formula & symmetry & method & remark & mean electron effective mass [electron masses] \\
\hline
Al2Si4Se11 & P-1 & rev-vdW-DF2 & doubtful & 0.29 \\
Hg2SiTe4 & I-42m & r2SCAN+rVV10 & - & 0.14 \\
triclinic Mg$_2$ZnCd$_3$O$_6$ & P1 & r²SCAN & - & 0.22 \\
monoclinic Ag$_2$As$_2$O$_7$ & C2/m & r²SCAN & - & 1.30 \\